Simulation summary

compound & symmetry & functional & result \\
\hline
L12 TiZn$_3$ & - & PET-OMAD-S (machine-learned potential) & cell volume V (Z = 1) 57.24 Å³; volume per atom 14.31 Å³ \\
InAlAs2 & Pmc21 & r2SCAN & cell volume V 203.8 Å³; number of atoms in the cell 8 \\